{"formula": "LaRuAl₃", "sg": "No. 221", "xc": "PBEsol+DMFT", "electronic heat capacity coefficient γ [mJ/(mol K²)]": 2.640}
{"formula": "CoAl₇", "sg": "No. 225", "case": "fixed CoPd₇ cell", "xc": "PBEsol+DMFT", "electronic heat capacity coefficient γ [mJ/(mol K²)]": 10.184}
{"formula": "FeSi₂(110) surface", "sg": "No. 225", "case": "7.6 Å thick", "xc": "PBEsol+DMFT", "electronic heat capacity coefficient γ [mJ/(mol K²)]": 6.360}
{"formula": "Hf₂Pt₂Co₂ZnGa", "sg": "No. 115", "case": "under 6 GPa pressure", "xc": "PBEsol+DMFT", "electronic heat capacity coefficient γ [mJ/(mol K²)]": 22.640}
{"formula": "alpha-TiAu", "case": "+1% (001) biaxial strain", "xc": "PBEsol+DMFT", "electronic heat capacity coefficient γ [mJ/(mol K²)]": 2.990}
{"formula": "IrCo₅", "sg": "No. 189", "case": "+1.2% shear deformation between [11̄00] and [0001]", "xc": "PBEsol+DMFT", "electronic heat capacity coefficient γ [mJ/(mol K²)]": 68.58}
{"formula": "RuCoGa₂", "sg": "No. 12", "xc": "PBEsol+DMFT", "electronic heat capacity coefficient γ [mJ/(mol K²)]": 4.804}
{"formula": "RhGaO₄", "sg": "No. 109", "xc": "PBEsol+DMFT", "electronic heat capacity coefficient γ [mJ/(mol K²)]": 7.908}
{"formula": "Ta2RhPt", "sg": "Cmmm", "xc": "PBEsol+DMFT", "electronic heat capacity coefficient γ [mJ/(mol K²)]": 6.672}
{"formula": "VPtS₂Se₂", "sg": "No. 12", "case": "two-dimensional structure, 2-layer slab", "xc": "PBEsol+DMFT", "electronic heat capacity coefficient γ [mJ/(mol K²)]": 17.844}
{"formula": "Hf3TiFe4", "sg": "P4/mmm", "xc": "PBEsol+DMFT", "electronic heat capacity coefficient γ [mJ/(mol K²)]": 9.144}
{"formula": "Cd2SnCuS4", "sg": "Imm2", "xc": "PBEsol+DMFT", "electronic heat capacity coefficient γ [mJ/(mol K²)]": 9.256}